With r2SCAN meta-GGA, we obtain for Ba2Y3Si2O8F5 in Pba2, no. 32 (at 300 K) a single-grain lattice thermal conductivity κl (a axis, 100 nm grain) of 1.4 W m⁻¹ K⁻¹, a b-axis lattice thermal conductivity of a single 100 nm grain of 1.3 W m⁻¹ K⁻¹ and a single-grain lattice thermal conductivity κl (c axis, 100 nm grain) of 1.1 W m⁻¹ K⁻¹.
Calculations on C24H24B2O6 in P-1, no. 2 with r2SCAN+rVV10 shifted to the HSE06 gap yield a n (λ = 589 nm, E at 46° to c) of 1.54, a refractive index at 589 nm in a direction 28° from the a axis of 1.84 and a refractive index for 589 nm light polarised at an angle of 36° to the b-axis of 2.12.